We ran r²SCAN on the (001) surface of Cr5 Se8 [C2/m, #12] (a half layer of Se termination above Cr) and found that its tensile surface stress averaged over directions is 0.0 N/m.
When the (11-21) surface of beta-Ta$_{2}$N (a half layer of N termination above 3 Ta) is calculated with r²SCAN, the tensile surface stress averaged over directions is 2.7 N/m.
When the (001) surface of SrCu2Sn2 [C2/m] (ending in Sn over Cu) is calculated with r²SCAN, the tensile surface stress averaged over directions is -0.5 N/m.
When the (10-10) surface of Pb1 Pd1 Yb1 [P-62m, #189] (a half layer of Pb1 Pd1 Yb1 termination above Pb) is calculated with r²SCAN, the tensile surface stress averaged over directions is 0.7 N/m.
When the (001) surface of BaRuO4F [P-1] (ending in O over F) is calculated with r²SCAN, the tensile surface stress averaged over directions is 0.7 N/m.
We ran r²SCAN on the (010) surface of V3GaN [Cmcm] (ending in Ga over 2 V) and found that its tensile surface stress averaged over directions is 2.1 N/m.
We ran r²SCAN on the (311) surface of V4W4Mo3 [C2/m] (ending in V4W4Mo3 over V4W4Mo3) and found that its tensile surface stress averaged over directions is 3.9 N/m.
When the (201) surface of As3 Ba2 Ti1 [Cmcm, #63] (Ba termination above As) is calculated with r2SCAN+rVV10, the tensile surface stress averaged over directions is 0.7 N/m.
We ran r2SCAN+rVV10 on the (001) surface of SeS [Fddd] (ending in Se over 2 S) and found that its tensile surface stress averaged over directions is -0.1 N/m.
We ran r2SCAN+rVV10 on the (11-20) surface of Ba3 S6 Sc1 Y1 [R-3c, #167] (2 Ba termination above 2 S) and found that its tensile surface stress averaged over directions is 0.4 N/m.
We ran r2SCAN+rVV10 on the (110) surface of F5 Sb1 [C2/c, #15] (F termination above F, F, F and F) and found that its tensile surface stress averaged over directions is -0.1 N/m.
When the (111) surface of antiperovskite Mn$_{3}$SnN (a half layer of N termination above Mn$_{3}$Sn) is calculated with r²SCAN, the tensile surface stress averaged over directions is 1.0 N/m.
We ran r²SCAN on the (101) surface of BaZn2Si2 [I4/mmm] (ending in half a plane of Ba over Zn) and found that its tensile surface stress averaged over directions is 1.4 N/m.
When the (101) surface of Al2 Pd5 Y1 [I4/mmm, #139] (a half layer of Pd termination above Pd and Al) is calculated with r²SCAN, the tensile surface stress averaged over directions is 1.4 N/m.
When the (011) surface of Ba1 Cu1 Sc1 Te3 [Cmcm, #63] (Cu termination above 2 Te) is calculated with r2SCAN+rVV10, the tensile surface stress averaged over directions is 0.7 N/m.
When the (100) surface of sulvanite Cu$_{3}$NbTe$_{4}$ (a half layer of Cu termination above 2 Te) is calculated with r2SCAN+rVV10, the tensile surface stress averaged over directions is 0.0 N/m.
We ran r²SCAN on the (101) surface of Ca5 Ga3 [I4/mcm, #140] (a half layer of Ca termination above Ca and Ga) and found that its tensile surface stress averaged over directions is 0.5 N/m.